First-principles data

We ran r2SCAN meta-GGA on Zn2Mg6Ba (space group P4/mmm) and found that its cell volume (Z = 1) is 220.1 Å³. We ran r2SCAN+rVV10 on Sr2NdPaS6 (space group P21/c) and found that its unit cell volume is 534.2 Å³ and its number of atoms in the cell is 20. When BiIn16As15 (space group I-43m) is calculated with r2SCAN+rVV10, the volume of the conventional unit cell is 1835 Å³ and the number of atoms in the cell is 64. When GaCaSr (space group P4/nmm) is calculated with DFT (PBEsol), the cell volume V (Z = 2) is 195.5 Å³. We ran DFT (PBEsol) on ordered Ba0.5Sr0.5Ti0.5Zr0.5O3 (space group F-43m) and found that its conventional cell volume is 531.1 Å³ and its number of atoms in the cell is 40. When AuCaAs (space group Amm2) is calculated with HISS, the cell volume (6 atoms) is 136.9 Å³ and the volume per atom is 22.82 Å³. When TiPt3Ag2 (space group P2/m) is calculated with DFT (PBEsol), the volume of the unit cell is 92.11 Å³ and the number of atoms in the cell is 6. We ran r2SCAN meta-GGA on ReRb2O4 (space group C2/m) and found that its cell volume is 570.6 Å³, its number of atoms in the cell is 28 and its volume per atom is 20.38 Å³. We ran DFT (PBE) on CuCdO2 (space group P3m1) and found that its unit cell volume (4 atoms) is 57.41 Å³. We ran r2SCAN meta-GGA on In3CdGeN5 (space group P21) and found that its unit cell volume (40 atoms) is 582.8 Å³. When VTaSiGe (space group Pmm2) is calculated with BLYP, the unit cell volume (Z = 2) is 129.6 Å³. When CrYO4 (space group I41/amd) is calculated with DFT (PBEsol), the volume of the conventional unit cell (24 atoms) is 311.6 Å³ and the volume per atom is 12.98 Å³. We ran r2SCAN+U on CoAcO3 (space group C2/c) and found that its unit cell volume is 961.6 Å³ and its number of atoms in the cell is 80. We ran DFT (PBEsol) on Al3Sc2BN6 (space group R3) and found that its volume of the unit cell (hexagonal axes) is 381.0 Å³ and its number of formula units Z is 3. We ran DFT (PBE) on tetragonal TlS (space group I4/mcm) and found that its unit cell volume (Z = 8) is 446.1 Å³. We ran DFT (PBE) on Be3NF3 (space group Pm-3m) and found that its cell volume (Z = 1) is 49.75 Å³.